{"formula": "Ca2Ni3ZnP4", "sg": "P-4m2", "xc": "r²SCAN", "reflectance at 450 nm [%]": 33, "reflectance at 550 nm [%]": 33, "reflectance at 633 nm [%]": 42, "reflectance at 650 nm [%]": 44}
{"formula": "cubic GaAs(110)/orthorhombic BaTiO3(010), lattice match 3", "xc": "r2SCAN+rVV10 with HSE06 band edges", "barrier height for holes going from GaAs to BaTiO3 [eV]": 2.26, "barrier height for electrons going from BaTiO3 to GaAs [eV]": 0.0497}
{"formula": "Ge6SSeTe4", "sg": "Cm", "xc": "MACE-MPA-0 (machine-learned potential)", "lowest zone-center optical phonon frequency (negative if imaginary) [cm⁻¹]": 24.53}
{"formula": "Ba2HfP2N6", "sg": "R-3m", "xc": "r²SCAN", "D_calc [g cm⁻³]": 6.03}